Within r2SCAN+U shifted to the HSE06 gap, monoclinic F4NiZn (C2/c) is found to have a refractive index in the long-wavelength limit of 1.56, a high-frequency dielectric constant of 2.42, an index of refraction at 589 nm of 1.57, a zero-frequency electronic birefringence Δn(0) of 0.012, a Δn(589 nm) of 0.013 and a reciprocal dispersive power of 68.

Within r2SCAN shifted to the HSE06 gap + SOC, Ba4BiAsBr2 (P2/m) is found to have a refractive index in the long-wavelength limit of 2.55, a high-frequency dielectric constant of 6.49, an index of refraction at 589 nm of 2.72, a zero-frequency electronic birefringence Δn(0) of 0.062, a Δn(589 nm) of 0.229 and an absorption threshold for vertical transitions at α = 1 μm⁻¹ of 1.13 eV.

tetragonal BaBiKO4 (I4mm) was studied in r2SCAN shifted to the HSE06 gap, where its refractive index in the long-wavelength limit equals 2.02, its high-frequency dielectric constant equals 4.09, its index of refraction at 589 nm equals 2.13, its zero-frequency electronic birefringence Δn(0) equals 0.097, its Δn(589 nm) equals 0.110 and its absorption threshold for vertical transitions at α = 1 μm⁻¹ equals 2.87 eV.

C6H7IN2S (P-1) was studied in r2SCAN+rVV10 shifted to the HSE06 gap, where its refractive index in the long-wavelength limit equals 1.99, its high-frequency dielectric constant equals 3.97, its index of refraction at 589 nm equals 2.16, its zero-frequency electronic birefringence Δn(0) equals 0.375, its Δn(589 nm) equals 0.494 and its absorption threshold for vertical transitions at α = 1 μm⁻¹ equals 2.31 eV.